DFT-r2SCAN run on Sc2Ru6BC (Fm-3m) finished: E_hull = 80 meV atom⁻¹, E_coh = 6.28 eV atom⁻¹, N(EF) = 0.90 per eV per atom, bare Sommerfeld coefficient = 21.3 mJ/(mol K²), D_calc = 8.80 g/cc
r2SCAN+rVV10 run on C28H14I2N4S12 (P-1) finished: E_hull = 378 meV atom⁻¹, E_coh = 4.90 eV atom⁻¹, N(EF) = 0.12 per eV per atom, bare Sommerfeld coefficient = 17.4 mJ/(mol K²), D_calc = 2.11 g/cc, formation energy E_f calculated with spin–orbit coupling (SOC) = 0.222 eV atom⁻¹